First-principles data

At the r²SCAN level, monoclinic BePuO4(OH) (C2/c) shows an electron mass (along a) of 4.9 m_e and an electron mass (along b) of 6.2 m_e.
At the r²SCAN with HSE06 band edges level, Mg substituting for Na (Mg_Na) in O3-NaRhO2 (R-3m) (remark: further charges may be stable) shows a zero phonon line (hole capture at charge 0) of 2.67 eV, a relaxation energy (hole capture at charge 0) of 0.73 eV, a mean phonon energy (hole capture at charge 0) of 55 meV, a lower bound on the Huang Rhys factor (hole capture at charge 0) of 13.3, a classical barrier to nonradiative capture (hole capture at charge 0) of 1.27 eV and an emission peak if radiative (hole capture at charge 0) of 1.93 eV.